Calculated properties

Ni2PtB3 in Cmcm, orthorhombic
functional: DFT-r2SCAN
cell volume V: 214.3 Å³
number of atoms in the cell: 24

disilver trioxide in Fdd2, orthorhombic
functional: r2SCAN+U
unit cell volume: 500.4 Å³
number of formula units Z: 8
volume per atom: 12.51 Å³

Al2Se3 in Pna21
functional: DFT-r2SCAN
volume of the conventional unit cell (40 atoms): 881.1 Å³

YScC in P2/m, monoclinic
functional: PET-OMat-S (machine-learned potential)
unit cell volume: 122.7 Å³
number of formula units Z: 2

NbMo5Ir2 in P-4m2, tetragonal
functional: DFT-PBEsol
volume of the conventional unit cell: 122.6 Å³
number of formula units Z: 1
volume per atom: 15.33 Å³

Sc2Mg in P63/mmc, hexagonal
functional: DFT-PBEsol
unit-cell volume (Z = 2): 139.9 Å³

Pt3PdSi4 in Pm, monoclinic
functional: DFT-PBEsol
cell volume V (Z = 1): 118.5 Å³

CsAlP2Se3S4 in C2, monoclinic
functional: r2SCAN+rVV10
volume of the unit cell: 589.2 Å³
number of formula units Z: 2